First-principles data

| crystal | symmetry | functional | result |
|---|---|---|---|
| 9R Li | - | DFT-PBE | unit cell volume (hexagonal axes) 182.2 Å³; number of atoms in the cell 9 |
| CaNiAl2 | Cmcm, #63 | DFT-r2SCAN | unit cell volume 297.9 Å³; number of atoms in the cell 16 |